Calculations on a (100) film of Nb3W4Mo4 (about 14 Å thick (on the ordered crystal's own axes)) with PBEsol+DMFT yield an electronic heat capacity coefficient γ of 16.91 mJ/(mol K²).